When Co2UN2 (R-3m) is calculated with r2SCAN, the volume is 13.7 Å³ per atom.